LiCo2O4 (P2/m) was studied in DFT (HSE06), where its band gap of the HSE06 run from which G0W0 starts equals 2.45 eV.
Within DFT (HSE06), CrVO4 (Cc) (start: HSE06) is found to have a band gap of the HSE06 run from which G0W0 starts of 2.07 eV.